{"compound": "Hg5SeTe4", "space_group": "I-4", "system": "(100) surface, 20.3 Å film", "method": "DFT (PBEsol)", "surface ionization energy [eV]": 5.0}
{"compound": "Bi2O2S(100) slab", "space_group": "Pnnm", "system": "5.7 Å film", "method": "r2SCAN+rVV10", "surface ionization energy [eV]": 5.4}
{"compound": "CeCs2Cl6(0001) slab", "space_group": "P-3m1", "system": "18.0 Å film", "method": "HSE06 hybrid DFT", "surface ionization energy [eV]": 7.8}
{"compound": "CrInScF6(100) slab", "space_group": "C2", "system": "5.8 Å film", "method": "r2SCAN+rVV10", "surface ionization energy [eV]": 4.6}